Simulation summary

r2SCAN meta-GGA gives PtRu2 (I4/mmm, no. 139) a DOS within ~0.2 eV of E_F of 0.851 states/eV per atom, an average v_F of 5.609 10⁵ m/s, an isotropically averaged Drude plasma energy of 7.781 eV, an ab-plane unscreened plasma frequency of 8.570 eV, a c-axis unscreened plasma energy of 5.894 eV and an orientationally averaged ρλ figure of merit of 5.468 10⁻¹⁶ Ω m².
r2SCAN+rVV10 gives Au2BaS4Si (I222, no. 23) (600 K) a phonon thermal conductivity in the a direction inside one 100 nm grain of 1.1 W/m·K, an intragrain lattice thermal conductivity along b for a grain size of 100 nm of 0.35 W/m·K and a c-axis lattice thermal conductivity of a single 100 nm grain of 0.59 W/m·K.
r2SCAN meta-GGA gives AgLiNb2Pd2 (Amm2, no. 38) (fixed Zr2Pd2LiAg cell) an average nearest-neighbor distance of 2.806 Å and a ⟨d_NN⟩ (Nb site, 10-fold coordination) of 2.875 Å.
r2SCAN+rVV10 gives Cs2NaSnSb2 (Ibam) an ε_1 at 633 nm of 7.3 and an ε_2 at 633 nm of 6.8.
r2SCAN meta-GGA predicts that CaMg2Al2N4 (Cm) has a vibrational frequency with the highest IR intensity of 714 cm^-1, an IR intensity of the most intense mode of 1217 km/mol, a ΣI_IR of 8728 km/mol and a largest ω_LO among the polar modes of 836 cm^-1.
r2SCAN+rVV10 predicts that C16H12O2S (P-1, no. 2) has a mean atomic volume of 10 Å³ per atom.
r2SCAN meta-GGA predicts that Nb3VMo (C2/m) has an elastic stiffness constant C11 of 250 GPa, an elastic stiffness constant C12 of 132 GPa, an elastic stiffness constant C13 of 142 GPa, an elastic stiffness constant C22 of 249 GPa, an elastic stiffness constant C23 of 138 GPa and an elastic stiffness constant C33 of 247 GPa.
r2SCAN meta-GGA gives Mg5Zr7 (Cm, no. 8) (remark: metallic, and in good metals electrons carry most of the heat) a B/G ratio of 2.16, a longitudinal wave velocity of 4.83 km s⁻¹, a transverse sound velocity of 2.58 km s⁻¹, a v_m of 2.89 km s⁻¹, a Debye temperature θ_D of 303 K and a κ_min of 0.69 W/m·K.